Computed values

1. orthorhombic cobalt gold oxide (CoAuO2) in Cmmm: DFT-r2SCAN density 8.35 g/cc, E_hull (compound itself excluded from the hull) 269 meV atom⁻¹, cohesive energy 4.12 eV per atom
2. tetragonal lanthanum platinum germanide (LaPtGe) in I4_1md: DFT-r2SCAN (remark: without LO-TO splitting) highest Γ-point phonon frequency 225 cm-1
3. Zn2GeSe4 in I-42m: the study of doping limits (r2SCAN, against HSE06's band edges) n-type doping limit below the conduction band minimum 0.58 eV, VBM-referenced Fermi energy at the hole-doping limit 0.42 eV, larger of the doping-limit offsets EC − E_lim(n) and E_lim(p) − EV 0.58 eV
4. Hf2Si in P-62m, (10-10) surface, 6.3 Å film: r2SCAN+SOC N(E) within ~0.2 eV of EF 1.187 states/eV per atom